HSE06+D3 gives CdAlSbSe (R3m) a total spin moment per formula unit of 0.00 μB.
r²SCAN predicts that CaTl2Pb (No. 152) has a total spin moment of 0.00 μB per formula unit.